| Compound | Symmetry | Case | Functional | Result |
|---|---|---|---|---|
| Ho4Rh7Ge6 | Im-3m | - | r²SCAN | mean Bader atomic volume of holmium 14.5 Å³; mean Bader atomic volume of rhodium 18.2 Å³; mean Bader atomic volume of germanium 17.0 Å³ |
| ZnGeAsP (010) | #9 | ZnGeAsP termination above ZnGeAsP, from the bulk band edges | HSE06 | surface EA 3.82 eV |
| C2H6Cl2SO | P21 | at 4 GPa | HSE06+D3(BJ) | theoretical min. direct gap 3.722 eV |
| PtSrBa | #156 | - | r²SCAN+rVV10 | imaginary part of the interband dielectric function at 3 eV 5.3; imaginary part of the interband dielectric function at 5 eV 5.4 |